First-principles data

According to r2SCAN+D3(BJ), tantalum at the niobium position in NbRu3Si2 [P4/mmm, No. 123] (1 of 4 replaced) has a D(E) averaged from about 0.4 eV below to about 0.4 eV above EF of 0.478 states/eV per atom.
At the mBEEF level, AgCu8 [I4/mmm, No. 139] shows a D(E) averaged from about 0.4 eV below to about 0.4 eV above EF of 0.277 states/eV per atom.